Simulation summary

formula  symmetry  functional  remark  result
Pr-Tm compound Pr3Tm  Pm-3m, No. 221  DFT (r2SCAN)  -  mean atomic volume 34.7 Å3/atom
Li8Fe4O11  P1  r²SCAN+U  -  enthalpy of formation -1.89 eV atom⁻¹
Cs5Ba4Ca10Sn5As4  P4mm, No. 99  r²SCAN+rVV10  the magnetic order is undecided  total magnetic moment per atom 0.03 Bohr magnetons per atom
Ca-Sc-Ag compound CaScAg2  P4/mmm, No. 123  DFT (r2SCAN)  -  Fermi-level DOS projected onto Ca 3d orbitals (per eV per Ca atom) 0.64; Fermi-level DOS projected onto Sc 3d orbitals (per eV per Sc atom) 1.13; Fermi-level DOS projected onto Ag 4d orbitals (per eV per Ag atom) 0.054